Computed values

## CuAl(001) (C2/m)/ErAuSn(110) (F-43m) junction
r²SCAN+rVV10 results
remark: this method failed a lab check: work of separation
ideal work of separation (W_sep): 2.33 J/m^2

## ScSi(010) (Cmcm)/Ir2P(110) (Fm-3m) junction
r²SCAN+rVV10 results
ideal work of separation (W_sep): 3.93 J/m^2
minimum distance across the interface d_min: 2.37 Å
work function of the film minus that of the substrate: -2.50 eV

## Al(110) (Fm-3m)/SrCN2(01-12) (R-3m) junction, coincidence cell 2
r²SCAN+rVV10 results
remark: this method failed a lab check: work of separation
ideal work of separation (W_sep): 0.654 J/m^2

## PbTi3O7(001) (P2_1/m)/SrTiN2(001) (P4/nmm) junction
r²SCAN+rVV10 results
ideal work of separation (W_sep): 1.70 J/m^2
minimum distance across the interface d_min: 1.82 Å
interface dipole potential step ΔV: 2.60 eV

## Pd4Se(001) (P-42_1c)/SrCO3(101) (Pnma) junction
r²SCAN+rVV10 results
remark: this method failed a lab check: work of separation
ideal work of separation (W_sep): 0.84 J/m^2

## Cc Cu2GeSe3(010) on R-3m SrCN2(01-12)
r²SCAN+rVV10 results
ideal work of separation (W_sep): 0.82 J/m^2
minimum distance across the interface d_min: 2.06 Å
interface dipole potential step ΔV: 2.81 eV

## TaB2(0001) (P6/mmm)/Si2N2O(110) (Cmc2_1) junction
r²SCAN+rVV10 results
remark: this method failed a lab check: work of separation
ideal work of separation (W_sep): 2.63 J/m^2

## Ti(0001) (P6_3/mmc)/Cu3Al(100) (Pmmn) junction
r²SCAN+rVV10 results
ideal work of separation (W_sep): 3.95 J/m^2
minimum distance across the interface d_min: 2.49 Å
work function of the film minus that of the substrate: -0.313 eV

## TiGe2(010) (Fddd)/CrSb(0001) (P6_3/mmc) junction
r²SCAN+rVV10 results
ideal work of separation (W_sep): 2.32 J/m^2
minimum distance across the interface d_min: 2.49 Å
work function of the film minus that of the substrate: 1.22 eV

## P4/mmm K2PdCl4(111) on P4/nmm BiOBr(001)
r²SCAN+rVV10 results
ideal work of separation (W_sep): 0.17 J/m^2
minimum distance across the interface d_min: 3.27 Å
interface dipole potential step ΔV: 0.02 eV

## RbF(100) (Fm-3m)/BP(100) (F-43m) junction
r²SCAN+rVV10 results
ideal work of separation (W_sep): 0.18 J/m^2
minimum distance across the interface d_min: 2.96 Å

## PbTi3O7(001) (P2_1/m)/CaF2(111) (Fm-3m) junction
r²SCAN+rVV10 results
ideal work of separation (W_sep): 1.13 J/m^2
minimum distance across the interface d_min: 2.02 Å
interface dipole potential step ΔV: 0.894 eV

## YSe(100) (Fm-3m)/NbRh3(100) (Pm-3m) junction
r²SCAN+rVV10 results
ideal work of separation (W_sep): 2.77 J/m^2
minimum distance across the interface d_min: 2.89 Å
work function of the film minus that of the substrate: -1.44 eV

## Ge(110) (Fd-3m)/Si3N4(10-10) (P31c) junction
r²SCAN+rVV10 results
ideal work of separation (W_sep): 2.20 J/m^2
minimum distance across the interface d_min: 1.86 Å
interface dipole potential step ΔV: 0.0773 eV

## Na(110)/HfO2(210) (polar orthorhombic hafnia structure)
r²SCAN+rVV10 results
remark: this method failed a lab check: a work of adhesion's change between two substrates
separation work: 0.900 J/m^2
metal–substrate work of adhesion W_a (not exceeding 2σ_metal): 0.526 J/m^2
contact angle: 0 degrees

## I-42d ZnSiAs2(110) on C2/m HgCdO2(11-1)
r²SCAN+rVV10 results
ideal work of separation (W_sep): 1.31 J/m^2
minimum distance across the interface d_min: 1.58 Å
interface dipole potential step ΔV: 0.329 eV

## Ir(111)/CdF2(111) (fluorite structure)
r²SCAN+rVV10 results
remark: this method failed a lab check: a work of adhesion's change between two substrates
separation work: 0.88 J/m^2
metal–substrate work of adhesion W_a (not exceeding 2σ_metal): 0.88 J/m^2
contact angle: 134 degrees

## P-3m1 SrMg2As2(10-11) on I4/mcm SrS2(112)
r²SCAN+rVV10 results
ideal work of separation (W_sep): 0.70 J/m^2
minimum distance across the interface d_min: 2.32 Å
interface dipole potential step ΔV: -0.14 eV

## Mg3Sb2(10-11) (P-3m1)/BN(0001) (P6_3/mmc) junction
r²SCAN+rVV10 results
ideal work of separation (W_sep): 0.31 J/m^2
minimum distance across the interface d_min: 2.61 Å
interface dipole potential step ΔV: 0.78 eV

## AlGaAs2(100) (P-4m2) [zincblende (110)]/AgInS2(110) (I-42d) junction
r²SCAN+rVV10 results
ideal work of separation (W_sep): 1.63 J/m^2
minimum distance across the interface d_min: 2.27 Å
interface dipole potential step ΔV: -0.140 eV

## Bi4Se3(0001) (R-3m)/Y6WO12(10-11) (R-3) junction
r²SCAN+rVV10 results
remark: this method failed a lab check: work of separation
ideal work of separation (W_sep): 0.457 J/m^2

## Ag2BaSnS4(010) (I222)/Mg2Ge(111) (Fm-3m) junction
r²SCAN+rVV10 results
ideal work of separation (W_sep): 0.46 J/m^2
minimum distance across the interface d_min: 2.54 Å
interface dipole potential step ΔV: 0.98 eV

## Pm-3m VTc(100) on I4/mmm Sr4As2O(001)
r²SCAN+rVV10 results
remark: this method failed a lab check: work of separation
ideal work of separation (W_sep): 1.56 J/m^2

## Ge2ON2(110) (Cmc2_1)/BiGaO3(001) (Pcca) junction
r²SCAN+rVV10 results
ideal work of separation (W_sep): 1.85 J/m^2
minimum distance across the interface d_min: 1.80 Å
interface dipole potential step ΔV: 0.58 eV

## Fd-3m LuIr2(111) on Pmmn Ag3Sn(100)
r²SCAN+rVV10 results
ideal work of separation (W_sep): 2.76 J/m^2
minimum distance across the interface d_min: 2.70 Å
work function of the film minus that of the substrate: -0.56 eV

## RuAl(110)/Mo-terminated Mo3Si(001) (A15 structure)
r²SCAN+rVV10 results
separation work: 3.94 J/m^2
metal–substrate work of adhesion W_a (not exceeding 2σ_metal): 3.94 J/m^2
contact angle: 63 degrees
interfacial distance: 1.71 Å

## Fm-3m Co(110) on P-4m2 AlInAs2(100) [zincblende (110)]
r²SCAN+rVV10 results
remark: this method failed a lab check: work of separation
ideal work of separation (W_sep): 2.78 J/m^2

## Al2O3(01-12) (R-3c)/CuInS2(101) (I-42d) junction
r²SCAN+rVV10 results
ideal work of separation (W_sep): 0.67 J/m^2
minimum distance across the interface d_min: 2.15 Å
interface dipole potential step ΔV: -1.02 eV

## Ta(110)/Sr2TiO4(001) (K2NiF4 structure)
r²SCAN+rVV10 results
remark: this method failed a lab check: a work of adhesion's change between two substrates
separation work: 1.55 J/m^2
metal–substrate work of adhesion W_a (not exceeding 2σ_metal): 1.55 J/m^2
contact angle: 117 degrees

## Au(111) (Fm-3m)/RbNdS2(10-14) (R-3m) junction
r²SCAN+rVV10 results
remark: this method failed a lab check: work of separation
ideal work of separation (W_sep): 0.800 J/m^2

## W(110) (Im-3m)/Ca3V2O8(11-2) (C2/m) junction
r²SCAN+rVV10 results
remark: this method failed a lab check: work of separation
ideal work of separation (W_sep): 1.88 J/m^2

## VH2(111) (Fm-3m)/TiO(001) (C2/m) junction
r²SCAN+rVV10 results
ideal work of separation (W_sep): 1.96 J/m^2
minimum distance across the interface d_min: 1.82 Å
work function of the film minus that of the substrate: 1.67 eV